{"compound": "InSbTe", "space_group": "Pnma, no. 62", "method": "r2SCAN+rVV10", "cell volume [Å³]": 401.0, "number of formula units Z": 4}
{"compound": "ZnHg2Se3", "space_group": "Cm, no. 8", "method": "DFT (PBEsol)", "cell volume (12 atoms) [Å³]": 319.2}
{"compound": "SrSeO4", "space_group": "F-43m, no. 216", "method": "SevenNet-0 (machine-learned potential)", "cell volume (24 atoms) [Å³]": 434.5}
{"compound": "GaCo6InN2", "space_group": "P4/mmm, no. 123", "method": "DFT (PBEsol)", "cell volume (10 atoms) [Å³]": 104.6, "volume per atom [Å³]": 10.46}
{"compound": "MoRhCu2", "space_group": "P4/mmm, no. 123", "method": "HSE06 hybrid DFT", "remark": "doubtful: it relaxed to a cell whose proportions differ from the given one's by over 8%", "cell volume (4 atoms) [Å³]": 53.74}
{"compound": "ZnIn2Se4", "space_group": "R3m, no. 160", "method": "r2SCAN+rVV10", "cell volume (hexagonal axes) [Å³]": 547.9, "number of formula units Z": 3}
{"compound": "MoBiAs", "space_group": "C2/m", "method": "OFR2", "cell volume (Z = 4) [Å³]": 268.6}
{"compound": "FeSi", "space_group": "P6/mmm, no. 191", "method": "TM", "cell volume (Z = 3) [Å³]": 76.19, "volume per atom [Å³]": 12.70}
{"compound": "Sr6InCr(BO3)6", "space_group": "R-3, no. 148", "method": "r2SCAN+U", "cell volume (hexagonal axes, Z = 3) [Å³]": 1152}
{"compound": "NbAgCoNi3", "space_group": "R3m", "method": "MACE-MPA-0 (machine-learned potential)", "cell volume (hexagonal axes) [Å³]": 232.3, "number of formula units Z": 3, "volume per atom [Å³]": 12.90}
{"compound": "In2BiSe", "space_group": "P4/mmm", "method": "r2SCAN meta-GGA", "cell volume [Å³]": 111.9, "number of atoms in the cell": 4}
{"compound": "K2LiOs2O6", "space_group": "R-3", "method": "DFT (PBE)", "cell volume (hexagonal axes, Z = 3) [Å³]": 468.5}